First-principles data

ZnAg2Sn (Fm-3m) was studied in PET-MAD-S 1.6 (machine-learned potential), where its cell volume V (Z = 4) equals 300.5 Å³.

Y₄Rh₃Ga₁₆ (P4/mmm, #123) was studied in r²SCAN, where its unit-cell volume (23 atoms) equals 412.6 Å³ and its volume per atom equals 17.94 Å³.

Cs3LiPt2Se4 (Immm) was studied in vdW-DF-cx, where its cell volume (20 atoms) equals 559.6 Å³ and its volume per atom equals 27.98 Å³.

Within r²SCAN, Y₂Ru₂Al (Cmmm, #65) is found to have a conventional cell volume (Z = 2) of 211.0 Å³.

Within PBEsol, MgZr₂C (R3m, #160) is found to have a unit-cell volume (hexagonal axes, 12 atoms) of 223.1 Å³ and a volume per atom of 18.59 Å³.

Within r²SCAN, Li₂Mn₃S₄ (I4̄2m, #121) is found to have a conventional cell volume of 362.3 Å³, a number of atoms in the cell of 18 and a volume per atom of 20.13 Å³.

Within PBEsol, L10 TiIr is found to have a unit cell volume (2 atoms) of 29.22 Å³.

Within r²SCAN, ZnMnCr4S8 (F-43m) is found to have a unit cell volume (56 atoms) of 1014 Å³.

PtAgGa4 (P4/mmm) was studied in SevenNet-l3i5 (machine-learned potential), where its unit cell volume equals 118.1 Å³ and its number of atoms in the cell equals 6.

SiGe (Pmm2, #25) was studied in LDA, where its cell volume V equals 251.3 Å³, its number of formula units Z equals 6 and its volume per atom equals 20.94 Å³.

Within PBEsol, Hf₂TaSi₂ (P4/mbm, #127) is found to have a unit cell volume (Z = 2) of 168.1 Å³ and a volume per atom of 16.81 Å³.

Within r²SCAN, Ca₃ZrO₅ (P3, #143) is found to have a volume of the unit cell of 371.2 Å³ and a number of formula units Z of 3.

CaYTeSe (R3m) was studied in r²SCAN, where its conventional cell volume (hexagonal axes, Z = 3) equals 330.4 Å³.

Within r²SCAN, Y₃Th₆N₈ (P3̄1m, #162) is found to have a volume of the unit cell (17 atoms) of 295.1 Å³.

Within HSE06, NaGaGe₂O₆ clinopyroxene is found to have a volume of the unit cell of 461.6 Å³, a number of formula units Z of 4 and a volume per atom of 11.54 Å³.

C4H15N9O12 (P-1) was studied in r2SCAN+rVV10, where its cell volume equals 678.4 Å³ and its number of atoms in the cell equals 80.

Within r²SCAN, Na₄B₃C₂₁ (Amm2, #38) is found to have a volume of the conventional unit cell of 601.4 Å³ and a number of atoms in the cell of 56.

Hf₃In₃Al₂ (P6̄2m, #189) was studied in r²SCAN, where its unit cell volume (8 atoms) equals 163.6 Å³.

Within rigid-ion Morse (force field), Ti₃Sn₅O₁₆ (C2, #5) is found to have a volume of the conventional unit cell of 542.7 Å³, a number of atoms in the cell of 48 and a volume per atom of 11.31 Å³.

Within PBEsol, IrSe₂ (P4₂/mnm, #136) is found to have a cell volume (6 atoms) of 122.3 Å³ and a volume per atom of 20.38 Å³.

RbLaTa₂O₇ (P4/mmm, #123) was studied in r²SCAN, where its cell volume V equals 168.8 Å³, its number of formula units Z equals 1 and its volume per atom equals 15.35 Å³.

Within r2SCAN+rVV10, NaZn₂InTe₄ (I4̄2m, #121) is found to have a unit cell volume of 518.1 Å³, a number of formula units Z of 2 and a volume per atom of 32.38 Å³.

NbInF3 (Pm-3m) was studied in LDA, where its unit cell volume (5 atoms) equals 74.03 Å³ and its volume per atom equals 14.81 Å³.

Within PBEsol, MnFe (R3̄m, #166) is found to have a cell volume V (hexagonal axes) of 60.64 Å³ and a number of atoms in the cell of 6.

ZnGaS₂Cl (P2/m, #10) was studied in optB88-vdW, where its cell volume V (Z = 1) equals 105.0 Å³ and its volume per atom equals 20.99 Å³.

U₃TiBi₃Sb₂ (P6₃/mcm, #193) was studied in r²SCAN, where its cell volume (Z = 2) equals 486.2 Å³.

Within r²SCAN, ZrGa₂Ge (I4/mmm, #139) is found to have a volume of the unit cell (Z = 2) of 138.7 Å³.

Within r²SCAN, ZrSnS4 (Imma) is found to have a cell volume (24 atoms) of 574.6 Å³ and a volume per atom of 23.94 Å³.

Within r²SCAN, InOF (P21/c) is found to have a unit cell volume (12 atoms) of 151.0 Å³.

MgNiMnO₄ (C2/c, #15) was studied in r2SCAN+U, where its volume of the conventional unit cell (Z = 8) equals 574.0 Å³.

Within PET-OMat-S+D3(BJ) (machine-learned potential), Ba₂Sr₂SbBr₅ (Immm, #71) is found to have a volume of the unit cell of 761.5 Å³ and a number of atoms in the cell of 20.

Rb2TiV2O8 (P4bm) was studied in r²SCAN, where its volume of the unit cell (Z = 2) equals 448.5 Å³.